DFT results

Calculations on electron carriers in cubic Ca2NH (Fd-3m, #227) with r²SCAN + SOC yield a Seebeck coefficient (1e+18 cm⁻³ doping, 300 K) of -558 μV K⁻¹, a Seebeck coefficient (1e+19 cm⁻³ doping, 300 K) of -361 μV K⁻¹, a Seebeck coefficient (1e+20 cm⁻³ doping, 300 K) of -174 μV K⁻¹ and a Seebeck coefficient (1e+21 cm⁻³ doping, 300 K) of -61 μV K⁻¹.
With r²SCAN + SOC, we obtain for electron carriers in hexagonal ordered W0.75Mo0.25Se2 (P-6m2, #187) (remark: The undoped crystal's own electrons and holes change the coefficient by 10 μV/K or more up to 10¹⁸ per cm³ at 900 K, and the second set's often at heavier doping and lower temperature too. Those values hang on the gap, and on giving electrons and holes the same relaxation time. r2SCAN usually makes a gap too narrow. HSE06 gives these bands a gap of 1.31 eV) a Seebeck coefficient (1e+18 cm⁻³ doping, 300 K) of -583 μV K⁻¹, a Seebeck coefficient (1e+19 cm⁻³ doping, 300 K) of -386 μV K⁻¹, a Seebeck coefficient (1e+20 cm⁻³ doping, 300 K) of -200 μV K⁻¹ and a Seebeck coefficient (1e+21 cm⁻³ doping, 300 K) of -54 μV K⁻¹.
With r²SCAN + SOC, we obtain for electrons in Zn4P6N12Te (I-43m) a Seebeck coefficient (1e+18 cm⁻³ doping, 300 K) of -580 μV K⁻¹, a Seebeck coefficient (1e+19 cm⁻³ doping, 300 K) of -383 μV K⁻¹, a Seebeck coefficient (1e+20 cm⁻³ doping, 300 K) of -196 μV K⁻¹ and a Seebeck coefficient (1e+21 cm⁻³ doping, 300 K) of -58 μV K⁻¹.
With HSE06 + SOC, we obtain for mobile holes (h⁺) in monoclinic YSiF7 (P21, #4) (remark: The holes are so heavy that they may hop rather than move in bands, which the calculation assumes) a Seebeck coefficient (1e+18 cm⁻³ doping, 300 K) of 828 μV K⁻¹, a Seebeck coefficient (1e+19 cm⁻³ doping, 300 K) of 630 μV K⁻¹, a Seebeck coefficient (1e+20 cm⁻³ doping, 300 K) of 432 μV K⁻¹ and a Seebeck coefficient (1e+21 cm⁻³ doping, 300 K) of 233 μV K⁻¹.
Calculations on electrons in HfW2O8 (P213) with r²SCAN + SOC (remark: The electrons are so heavy that they may hop rather than move in bands, which the calculation assumes) yield a Seebeck coefficient (1e+18 cm⁻³ doping, 300 K) of -731 μV K⁻¹, a Seebeck coefficient (1e+19 cm⁻³ doping, 300 K) of -532 μV K⁻¹, a Seebeck coefficient (1e+20 cm⁻³ doping, 300 K) of -334 μV K⁻¹ and a Seebeck coefficient (1e+21 cm⁻³ doping, 300 K) of -132 μV K⁻¹.
With r²SCAN + SOC, we obtain for mobile holes (h⁺) in orthorhombic BaCaMgSb2 (barium calcium magnesium antimonide) (Cmc21, #36) (remark: The undoped crystal's own electrons and holes change the coefficient by 10 μV/K or more up to 10¹⁸ per cm³ at 600 K and up to 10¹⁹ at 900 K, and the second set's often at heavier doping and lower temperature too. Those values hang on the gap, and on giving electrons and holes the same relaxation time. r2SCAN usually makes a gap too narrow. HSE06 gives these bands a gap of 0.63 eV) a Seebeck coefficient (1e+18 cm⁻³ doping, 300 K) of 364 μV K⁻¹, a Seebeck coefficient (1e+19 cm⁻³ doping, 300 K) of 178 μV K⁻¹, a Seebeck coefficient (1e+20 cm⁻³ doping, 300 K) of 58 μV K⁻¹ and a Seebeck coefficient (1e+21 cm⁻³ doping, 300 K) of 23 μV K⁻¹.
Calculations on electron carriers in monoclinic MoO3 (molybdenum oxide) (Pc, #7) with HSE06 + SOC yield a Seebeck coefficient (1e+18 cm⁻³ doping, 300 K) of -668 μV K⁻¹, a Seebeck coefficient (1e+19 cm⁻³ doping, 300 K) of -470 μV K⁻¹, a Seebeck coefficient (1e+20 cm⁻³ doping, 300 K) of -276 μV K⁻¹ and a Seebeck coefficient (1e+21 cm⁻³ doping, 300 K) of -112 μV K⁻¹.
Calculations on electron carriers in tetragonal ThAgPO (P4/nmm, #129) with r²SCAN + SOC (remark: The undoped crystal's own electrons and holes change the coefficient by 10 μV/K or more up to 10¹⁸ per cm³ at 300 K, up to 10¹⁹ at 600 K and up to 10¹⁹ at 900 K, and the second set's often at heavier doping and lower temperature too. Those values hang on the gap, and on giving electrons and holes the same relaxation time. r2SCAN usually makes a gap too narrow. HSE06 gives these bands a gap of 0.30 eV) yield a Seebeck coefficient (1e+18 cm⁻³ doping, 300 K) of -192 μV K⁻¹, a Seebeck coefficient (1e+19 cm⁻³ doping, 300 K) of -135 μV K⁻¹ and a Seebeck coefficient (1e+20 cm⁻³ doping, 300 K) of -40 μV K⁻¹.
With r²SCAN + SOC, we obtain for electron carriers in tetragonal ordered Mg0.4Hg0.2Zn0.4Se (I-4m2, #119) a Seebeck coefficient (1e+18 cm⁻³ doping, 300 K) of -259 μV K⁻¹, a Seebeck coefficient (1e+19 cm⁻³ doping, 300 K) of -98 μV K⁻¹ and a Seebeck coefficient (1e+20 cm⁻³ doping, 300 K) of -25 μV K⁻¹.
With r²SCAN + SOC, we obtain for electron carriers in trigonal BaAgInF6 (barium silver indium fluoride) (P312, #149) a Seebeck coefficient (1e+18 cm⁻³ doping, 300 K) of -425 μV K⁻¹, a Seebeck coefficient (1e+19 cm⁻³ doping, 300 K) of -233 μV K⁻¹ and a Seebeck coefficient (1e+20 cm⁻³ doping, 300 K) of -79 μV K⁻¹.
With r²SCAN + SOC, we obtain for electron carriers in rhombohedral Sb2Se2S (R-3m, #166) (remark: The undoped crystal's own electrons and holes change the coefficient by 10 μV/K or more up to 10¹⁸ per cm³ at 300 K, up to 10¹⁹ at 600 K and up to 10¹⁹ at 900 K, and the second set's often at heavier doping and lower temperature too. Those values, of which some even have their sign reversed, hang on the gap, and on giving electrons and holes the same relaxation time. r2SCAN usually makes a gap too narrow. HSE06 gives these bands a gap of 0.18 eV) a Seebeck coefficient (1e+18 cm⁻³ doping, 300 K) of -162 μV K⁻¹, a Seebeck coefficient (1e+19 cm⁻³ doping, 300 K) of -94 μV K⁻¹ and a Seebeck coefficient (1e+20 cm⁻³ doping, 300 K) of -50 μV K⁻¹.
With HSE06 + SOC, we obtain for mobile holes (h⁺) in orthorhombic NaTa3N5 (sodium tantalum nitride) (Cmcm, #63) a Seebeck coefficient (1e+20 cm⁻³ doping, 300 K) of 4 μV K⁻¹ and a Seebeck coefficient (1e+21 cm⁻³ doping, 300 K) of 0 μV K⁻¹.
Calculations on electron carriers in orthorhombic BaGa2Se4 (barium gallium selenide) (Cccm, #66) with HSE06 + SOC yield a Seebeck coefficient (1e+18 cm⁻³ doping, 300 K) of -363 μV K⁻¹, a Seebeck coefficient (1e+19 cm⁻³ doping, 300 K) of -177 μV K⁻¹ and a Seebeck coefficient (1e+20 cm⁻³ doping, 300 K) of -52 μV K⁻¹.
With DFT-HSE06, we obtain for electron carriers in tetragonal DyBi2O4Cl (P4/mmm, #123) a Seebeck coefficient (1e+18 cm⁻³ doping, 300 K) of -336 μV K⁻¹, a Seebeck coefficient (1e+19 cm⁻³ doping, 300 K) of -153 μV K⁻¹ and a Seebeck coefficient (1e+20 cm⁻³ doping, 300 K) of -43 μV K⁻¹.
Calculations on mobile holes (h⁺) in tetragonal Sr5OS4 (I4, #79) with HSE06 + SOC yield a Seebeck coefficient (1e+18 cm⁻³ doping, 300 K) of 542 μV K⁻¹, a Seebeck coefficient (1e+19 cm⁻³ doping, 300 K) of 348 μV K⁻¹, a Seebeck coefficient (1e+20 cm⁻³ doping, 300 K) of 179 μV K⁻¹ and a Seebeck coefficient (1e+21 cm⁻³ doping, 300 K) of 76 μV K⁻¹.
Calculations on holes in KVO2(SeO4)·3H2O (P21) with r²SCAN + SOC (remark: The holes are so heavy that they may hop rather than move in bands, which the calculation assumes) yield a Seebeck coefficient (1e+18 cm⁻³ doping, 300 K) of 779 μV K⁻¹, a Seebeck coefficient (1e+19 cm⁻³ doping, 300 K) of 581 μV K⁻¹, a Seebeck coefficient (1e+20 cm⁻³ doping, 300 K) of 382 μV K⁻¹ and a Seebeck coefficient (1e+21 cm⁻³ doping, 300 K) of 177 μV K⁻¹.
Calculations on electron carriers in monoclinic Co2PdNb4Se12 (cobalt palladium niobium selenide) (C2/m, #12) with r²SCAN + SOC (remark: The undoped crystal's own electrons and holes change the coefficient by 10 μV/K or more up to 10²⁰ per cm³ at 300 K, up to 10²⁰ at 600 K and up to 10²⁰ at 900 K, and the second set's often at heavier doping and lower temperature too. Those values hang on the overlap, and on giving electrons and holes the same relaxation time. r2SCAN can close a real gap) yield a Seebeck coefficient (1e+18 cm⁻³ doping, 300 K) of -30 μV K⁻¹ and a Seebeck coefficient (1e+21 cm⁻³ doping, 300 K) of -28 μV K⁻¹.
With HSE06 + SOC, we obtain for electron carriers in rhombohedral Cu3TaSe3S (R3m, #160) a Seebeck coefficient (1e+18 cm⁻³ doping, 300 K) of -632 μV K⁻¹, a Seebeck coefficient (1e+19 cm⁻³ doping, 300 K) of -434 μV K⁻¹, a Seebeck coefficient (1e+20 cm⁻³ doping, 300 K) of -240 μV K⁻¹ and a Seebeck coefficient (1e+21 cm⁻³ doping, 300 K) of -75 μV K⁻¹.
Calculations on mobile holes (h⁺) in triclinic AgZn3InS5 (silver zinc indium sulfide) (P1, #1) with HSE06 + SOC yield a Seebeck coefficient (1e+18 cm⁻³ doping, 300 K) of 532 μV K⁻¹, a Seebeck coefficient (1e+19 cm⁻³ doping, 300 K) of 337 μV K⁻¹, a Seebeck coefficient (1e+20 cm⁻³ doping, 300 K) of 168 μV K⁻¹ and a Seebeck coefficient (1e+21 cm⁻³ doping, 300 K) of 66 μV K⁻¹.
With r²SCAN + SOC, we obtain for electron carriers in vacancy-ordered double perovskite K2PtBr6 (remark: The undoped crystal's own electrons and holes change the coefficient by 10 μV/K or more up to 10¹⁸ per cm³ at 900 K, and the second set's often at heavier doping and lower temperature too. Those values hang on the gap, and on giving electrons and holes the same relaxation time. r2SCAN usually makes a gap too narrow. HSE06 gives these bands a gap of 1.94 eV) a Seebeck coefficient (1e+18 cm⁻³ doping, 300 K) of -488 μV K⁻¹, a Seebeck coefficient (1e+19 cm⁻³ doping, 300 K) of -293 μV K⁻¹, a Seebeck coefficient (1e+20 cm⁻³ doping, 300 K) of -120 μV K⁻¹ and a Seebeck coefficient (1e+21 cm⁻³ doping, 300 K) of -31 μV K⁻¹.
Calculations on electrons in Sr2CrO5 (C2/m) with r²SCAN + SOC (remark: The undoped crystal's own electrons and holes change the coefficient by 10 μV/K or more up to 10¹⁸ per cm³ at 600 K and up to 10¹⁹ at 900 K, and the second set's often at heavier doping and lower temperature too. Those values, of which some even have their sign reversed, hang on the gap, and on giving electrons and holes the same relaxation time. r2SCAN usually makes a gap too narrow. HSE06 gives these bands a gap of 2.13 eV; The electrons are so heavy that they may hop rather than move in bands, which the calculation assumes) yield a Seebeck coefficient (1e+18 cm⁻³ doping, 300 K) of -799 μV K⁻¹, a Seebeck coefficient (1e+19 cm⁻³ doping, 300 K) of -601 μV K⁻¹, a Seebeck coefficient (1e+20 cm⁻³ doping, 300 K) of -403 μV K⁻¹ and a Seebeck coefficient (1e+21 cm⁻³ doping, 300 K) of -207 μV K⁻¹.
With HSE06 + SOC, we obtain for mobile holes (h⁺) in rhombohedral Li2BaMg2Ge2 (lithium barium magnesium germanide) (R-3m, #166) a Seebeck coefficient (1e+18 cm⁻³ doping, 300 K) of -54 μV K⁻¹, a Seebeck coefficient (1e+19 cm⁻³ doping, 300 K) of -39 μV K⁻¹, a Seebeck coefficient (1e+20 cm⁻³ doping, 300 K) of 75 μV K⁻¹ and a Seebeck coefficient (1e+21 cm⁻³ doping, 300 K) of 20 μV K⁻¹.
With r²SCAN + SOC, we obtain for electron carriers in hexagonal LaInO3 (lanthanum indium oxide) (P63/mmc, #194) a Seebeck coefficient (1e+18 cm⁻³ doping, 300 K) of -377 μV K⁻¹, a Seebeck coefficient (1e+19 cm⁻³ doping, 300 K) of -189 μV K⁻¹ and a Seebeck coefficient (1e+20 cm⁻³ doping, 300 K) of -60 μV K⁻¹.
Calculations on electron carriers in tetragonal TaP (tantalum phosphide) (I41md, #109) with HSE06 + SOC yield a Seebeck coefficient (1e+18 cm⁻³ doping, 300 K) of -2 μV K⁻¹, a Seebeck coefficient (1e+19 cm⁻³ doping, 300 K) of -11 μV K⁻¹, a Seebeck coefficient (1e+20 cm⁻³ doping, 300 K) of -71 μV K⁻¹ and a Seebeck coefficient (1e+21 cm⁻³ doping, 300 K) of -53 μV K⁻¹.
With HSE06 + SOC, we obtain for mobile holes (h⁺) in monoclinic GaAl2(PO4)3 (C2, #5) (remark: The holes are so heavy that they may hop rather than move in bands, which the calculation assumes) a Seebeck coefficient (1e+18 cm⁻³ doping, 300 K) of 783 μV K⁻¹, a Seebeck coefficient (1e+19 cm⁻³ doping, 300 K) of 584 μV K⁻¹, a Seebeck coefficient (1e+20 cm⁻³ doping, 300 K) of 386 μV K⁻¹ and a Seebeck coefficient (1e+21 cm⁻³ doping, 300 K) of 186 μV K⁻¹.
With HSE06 + SOC, we obtain for mobile holes (h⁺) in triclinic Sr(AsF6)F (P-1, #2) a Seebeck coefficient (1e+18 cm⁻³ doping, 300 K) of 701 μV K⁻¹, a Seebeck coefficient (1e+19 cm⁻³ doping, 300 K) of 502 μV K⁻¹, a Seebeck coefficient (1e+20 cm⁻³ doping, 300 K) of 302 μV K⁻¹ and a Seebeck coefficient (1e+21 cm⁻³ doping, 300 K) of 82 μV K⁻¹.
Calculations on electrons in columbite-type MgV2O6 (Pbcn) with HSE06 + SOC yield a Seebeck coefficient (1e+18 cm⁻³ doping, 300 K) of -713 μV K⁻¹, a Seebeck coefficient (1e+19 cm⁻³ doping, 300 K) of -515 μV K⁻¹, a Seebeck coefficient (1e+20 cm⁻³ doping, 300 K) of -320 μV K⁻¹ and a Seebeck coefficient (1e+21 cm⁻³ doping, 300 K) of -146 μV K⁻¹.
Calculations on mobile holes (h⁺) in monoclinic Sn2SiS4 (P21/c, #14) with r²SCAN + SOC yield a Seebeck coefficient (1e+18 cm⁻³ doping, 300 K) of 600 μV K⁻¹, a Seebeck coefficient (1e+19 cm⁻³ doping, 300 K) of 404 μV K⁻¹, a Seebeck coefficient (1e+20 cm⁻³ doping, 300 K) of 222 μV K⁻¹ and a Seebeck coefficient (1e+21 cm⁻³ doping, 300 K) of 83 μV K⁻¹.
With HSE06 + SOC, we obtain for electron carriers in orthorhombic ZnMoTeO6 (P21212, #18) a Seebeck coefficient (1e+18 cm⁻³ doping, 300 K) of -636 μV K⁻¹, a Seebeck coefficient (1e+19 cm⁻³ doping, 300 K) of -439 μV K⁻¹, a Seebeck coefficient (1e+20 cm⁻³ doping, 300 K) of -248 μV K⁻¹ and a Seebeck coefficient (1e+21 cm⁻³ doping, 300 K) of -91 μV K⁻¹.
With HSE06 + SOC, we obtain for electron carriers in tetragonal Pb2OF2 (P42/nmc, #137) a Seebeck coefficient (1e+18 cm⁻³ doping, 300 K) of -421 μV K⁻¹, a Seebeck coefficient (1e+19 cm⁻³ doping, 300 K) of -230 μV K⁻¹ and a Seebeck coefficient (1e+20 cm⁻³ doping, 300 K) of -81 μV K⁻¹.
Calculations on mobile holes (h⁺) in hexagonal InS (indium sulfide) (P-6m2, #187) with HSE06 + SOC yield a Seebeck coefficient (1e+18 cm⁻³ doping, 300 K) of 465 μV K⁻¹, a Seebeck coefficient (1e+19 cm⁻³ doping, 300 K) of 271 μV K⁻¹ and a Seebeck coefficient (1e+20 cm⁻³ doping, 300 K) of 103 μV K⁻¹.
Calculations on electron carriers in monoclinic BaSb2B4O12 (C2/c, #15) with r²SCAN + SOC yield a Seebeck coefficient (1e+18 cm⁻³ doping, 300 K) of -446 μV K⁻¹, a Seebeck coefficient (1e+19 cm⁻³ doping, 300 K) of -252 μV K⁻¹ and a Seebeck coefficient (1e+20 cm⁻³ doping, 300 K) of -93 μV K⁻¹.